KScRu2O6 in #123, at 6 GPa by DFT-PBEsol → computed band gap 0.0 eV
Rb2InBiBr5Cl in #1 by CAM-B3LYP → computed band gap 5.2 eV
Ag2MnSnSe4 in #31 by DFT-HSE06 → computed band gap 1.1 eV
TiSiO4 (titanium orthosilicate) in #119 by DFT-HSE06 → computed band gap 3.6 eV
Sc3Ru2Au in #123, (1 1 0)-oriented surface, 9.2 Å film by DFT-HSE06 → computed band gap 0.0 eV
Mg3Zn2Te5 in #8 by DFT-PBEsol → computed band gap 1.8 eV
RbLiSO4 in F-43m by SCAN0 → computed band gap 7.8 eV
AgAsO2 in #5 by DFT-HSE06 → computed band gap 3.6 eV
TiIr4Zn2Sn in #123 by DFT-HSE06 → computed band gap 0.0 eV
Sc4Ir3Zn in #166 by DFT-r2SCAN → computed band gap 0.0 eV
TiPtZn2 in #216 by DFT-r2SCAN → computed band gap 0.0 eV
Mn3P2 (trimanganese diphosphide) in #115 by DFT-HSE06 → computed band gap 0.0 eV